Computed values

tetragonal ZrHf2Ge2 (P4/mbm) by HSE06 hybrid DFT => unit cell volume 190.4 Å³, number of atoms in the cell 10
tetragonal In3P2N (I-4m2) by DFT-LDA => unit cell volume (Z = 2) 252.4 Å³
monoclinic LiZrCO7P (P2_1) by r2SCAN meta-GGA => unit cell volume 330.9 Å³, number of atoms in the cell 22
SnZn3S4 (P4/mmm) by rev-vdW-DF2 => unit cell volume (8 atoms) 150.7 Å³
rhombohedral C (R-3m) by rev-vdW-DF2 => unit cell volume (hexagonal axes) 108.1 Å³, number of atoms in the cell 12, volume per atom 9.012 Å³
orthorhombic NiPrC2 (Amm2) by r2SCAN meta-GGA => unit cell volume 106.7 Å³, number of atoms in the cell 8
hexagonal Bi2AgZr6 (P-62m) by r2SCAN meta-GGA => unit cell volume (Z = 1) 208.3 Å³
tetragonal NaPVO4 (I-4) by DFT (PBEsol) => unit cell volume 195.8 Å³, number of formula units Z 2
C14 Cr2Ti by DFT-LDA => unit cell volume 151.3 Å³, number of formula units Z 4
rhombohedral Pd9Co3Te8 (R32) by r2SCAN meta-GGA => unit cell volume (hexagonal axes) 1252 Å³, number of formula units Z 3, volume per atom 20.87 Å³
triclinic BiTe2Br4 (P-1) by r2SCAN+rVV10 => unit cell volume (Z = 2) 492.1 Å³
orthorhombic CGe5Si2 (Pmm2) by r2SCAN meta-GGA => unit cell volume (8 atoms) 150.7 Å³, volume per atom 18.83 Å³
monoclinic NbNaCl6 (P2_1/c) by r2SCAN+D3(BJ) => unit cell volume 809.3 Å³, number of formula units Z 4, volume per atom 25.29 Å³
Hf5Zn2Al (Fmmm) by PET-MAD-S 1.6 (machine-learned potential) => unit cell volume 605.8 Å³, number of atoms in the cell 32
WC-type NbN (P-6m2) by revTPSS => unit cell volume 21.67 Å³, number of formula units Z 1, volume per atom 10.83 Å³
TiMoS2Te2 (P-6m2) by r2SCAN+rVV10 => unit cell volume (Z = 1) 134.0 Å³